Computed values

At the r2SCAN + SOC level, p-type transport in scheelite thorium orthogermanate shows a Seebeck coefficient at 300 K (doping 1e+18 per cm³) of 762 μV/K, a Seebeck coefficient at 300 K (doping 1e+19 per cm³) of 564 μV/K, a Seebeck coefficient at 300 K (doping 1e+20 per cm³) of 368 μV/K and a Seebeck coefficient at 300 K (doping 1e+21 per cm³) of 182 μV/K.
At the r2SCAN + SOC level, p-type transport in Al2Ge4Sr3 (C2/m, #12) (remark: The undoped crystal's own electrons and holes change the coefficient by 10 μV/K or more up to 10¹⁹ per cm³ at 300 K, up to 10²⁰ at 600 K and up to 10²⁰ at 900 K, and the second set's often at heavier doping and lower temperature too. Those values, of which some even have their sign reversed, hang on the overlap, and on giving electrons and holes the same relaxation time. r2SCAN can close a real gap. HSE06 gives these bands no gap) shows a Seebeck coefficient at 300 K (doping 1e+18 per cm³) of 5 μV/K, a Seebeck coefficient at 300 K (doping 1e+19 per cm³) of 24 μV/K, a Seebeck coefficient at 300 K (doping 1e+20 per cm³) of 61 μV/K and a Seebeck coefficient at 300 K (doping 1e+21 per cm³) of 29 μV/K.
At the HSE06 + SOC level, conduction-band electrons in AlCu2InS4 (I-42m, #121) shows a Seebeck coefficient at 300 K (doping 1e+18 per cm³) of -303 μV/K, a Seebeck coefficient at 300 K (doping 1e+19 per cm³) of -128 μV/K and a Seebeck coefficient at 300 K (doping 1e+20 per cm³) of -35 μV/K.
According to r2SCAN + SOC, electrons in α-ZnP2 (P43212) has a Seebeck coefficient at 300 K (doping 1e+18 per cm³) of -534 μV/K, a Seebeck coefficient at 300 K (doping 1e+19 per cm³) of -335 μV/K, a Seebeck coefficient at 300 K (doping 1e+20 per cm³) of -141 μV/K and a Seebeck coefficient at 300 K (doping 1e+21 per cm³) of -34 μV/K.